{"formula": "CaMg2Sb2", "sg": "P-3m1", "xc": "r²SCANh", "formation enthalpy [eV atom⁻¹]": -0.93}
{"formula": "Bi4Nb2O11", "sg": "P-1", "xc": "DFT-HSE06", "high-frequency dielectric constant": 5.50, "refractive index": 2.35, "n_max − n_min": 0.092, "below-bandgap Fresnel reflectance": 0.162, "αel [Å³ per formula unit]": 35.5}
{"formula": "AgAlSe2 (110)/InGaP2 (100) [zincblende (110)] junction, coincidence cell 2", "xc": "r²SCAN+rVV10 with HSE06 band edges", "remark": "this method missed its lab check", "VBM of AgAlSe2 relative to InGaP2 [eV]": -0.63, "CBM of AgAlSe2 relative to InGaP2 [eV]": -0.10}
{"formula": "Ba2PdUS5", "sg": "Cmc2_1", "xc": "r²SCAN+rVV10", "μ0M [T]": 0.064, "DOS spin polarization at EF [%]": 36}